First-principles data

We ran r²SCAN on Ga$_2$MoTa$_3$C$_2$ (P3m1, #156) and found that its cell volume V (Z = 1) is 111.6 Å³.

We ran LDA on CuAu-ordered InGaSb2 (P-4m2) and found that its cell volume V is 121.3 Å³ and its number of formula units Z is 1.

When TiSnPtSe6 (Cm) is calculated with rev-vdW-DF2, the cell volume V (18 atoms) is 416.4 Å³.

When Pb$_5$CdS$_2$Se$_4$ (P1, #1) is calculated with PET-MAD-S 1.6 (machine-learned potential), the cell volume V (Z = 1) is 333.5 Å³ and the volume per atom is 27.79 Å³.

We ran GGA-PBEsol on Ga$_2$In$_3$N$_4$As (R3m, #160) and found that its cell volume V (hexagonal axes) is 476.7 Å³, its number of atoms in the cell is 30 and its volume per atom is 15.89 Å³.

When La2ScAlO6 (P4/mmm) is calculated with GGA-PBE, the cell volume V (Z = 1) is 122.5 Å³.

We ran PET-MAD-S 1.6 (machine-learned potential) on InPd$_3$ (R-3m, #166) and found that its cell volume V (hexagonal axes, 12 atoms) is 191.9 Å³ and its volume per atom is 15.99 Å³.

When NiRu$_4$Si$_5$ (C2/m, #12) is calculated with HSE, the cell volume V (Z = 2) is 241.0 Å³.

When K$_2$TeI$_2$Br$_2$ (Fmmm, #69) is calculated with AM05, the cell volume V is 1155 Å³ and the number of atoms in the cell is 28.

When CuNO3 (R-3c) is calculated with MS0, the cell volume V (hexagonal axes) is 300.3 Å³ and the number of formula units Z is 6.

We ran TM on GaIr$_2$Mg (P4/mmm, #123) and found that its cell volume V is 55.78 Å³ and its number of formula units Z is 1.

When AlCu$_2$Ir (F-43m, #216) is calculated with GGA-PBEsol, the cell volume V is 202.5 Å³ and the number of formula units Z is 4.

We ran r²SCAN on AgHgPS4 (Pc) and found that its cell volume V is 332.4 Å³ and its number of atoms in the cell is 14.

We ran SCAN+rVV10 on W$_4$C$_3$ (Cmmm, #65) and found that its cell volume V is 155.2 Å³ and its number of formula units Z is 2.

We ran r²SCAN on Cu$_2$Ta (Fd-3m, #227) and found that its cell volume V (Z = 8) is 324.1 Å³.

We ran r2SCANh on TiZrSr$_2$O$_6$ (I4/m, #87) and found that its cell volume V is 256.2 Å³ and its number of atoms in the cell is 20.

We ran SevenNet-l3i5 (machine-learned potential) on AlScO$_3$ (R32, #155) and found that its cell volume V (hexagonal axes, Z = 6) is 310.2 Å³ and its volume per atom is 10.34 Å³.

We ran HSE on zircon VLuO$_4$ and found that its cell volume V (Z = 4) is 309.4 Å³.

When NbCu2 (P6/mmm) is calculated with r²SCAN, the cell volume V (3 atoms) is 40.50 Å³.

When K1 Mn1 O2 (C2/m, no. 12) is calculated with r2SCAN+U, the cell volume V (Z = 2) is 104.8 Å³ and the volume per atom is 13.10 Å³.

When BiP$_6$ (C2/m, #12) is calculated with GGA-PBEsol, the cell volume V is 257.3 Å³, the number of atoms in the cell is 14 and the volume per atom is 18.38 Å³.

When Zr$_4$GeAlC$_2$ (P-6m2, #187) is calculated with GGA-PBE, the cell volume V is 136.1 Å³, the number of formula units Z is 1 and the volume per atom is 17.02 Å³.

When AlGa$_4$As$_4$Sb (Cm, #8) is calculated with MACE-MPA-0 (machine-learned potential), the cell volume V is 494.5 Å³ and the number of formula units Z is 2.

We ran r²SCAN on BaV2Sb2 (C2/m) and found that its cell volume V is 546.8 Å³ and its number of atoms in the cell is 20.

When Sr8Bi5As (I-4) is calculated with r2SCAN+rVV10, the cell volume V is 997.6 Å³ and the number of atoms in the cell is 28.

We ran r2SCAN+rVV10 on NbSeF2 (P4/mmm) and found that its cell volume V (16 atoms) is 315.5 Å³ and its volume per atom is 19.72 Å³.

We ran GGA-PBEsol on Th$_4$SbTe$_3$ (Pm-3m, #221) and found that its cell volume V (8 atoms) is 244.6 Å³.

When V$_2$TiHfSe$_8$ (Cmm2, #35) is calculated with r²SCAN, the cell volume V is 548.1 Å³ and the number of atoms in the cell is 24.

When SnMn$_2$BaO$_6$ (P4/mmm, #123) is calculated with SevenNet-l3i5 (machine-learned potential), the cell volume V (10 atoms) is 122.0 Å³ and the volume per atom is 12.20 Å³.

When hexagonal LiI is calculated with PBEsol+D3(BJ), the cell volume V is 121.0 Å³, the number of atoms in the cell is 4 and the volume per atom is 30.24 Å³.

When Fr6Te2BrCl (P4mm) is calculated with r2SCAN+rVV10, the cell volume V is 521.4 Å³, the number of atoms in the cell is 10 and the volume per atom is 52.14 Å³.

We ran r2SCAN+rVV10 on Ni$_2$LaAlAs$_2$ (P-3m1, #164) and found that its cell volume V (6 atoms) is 99.84 Å³ and its volume per atom is 16.64 Å³.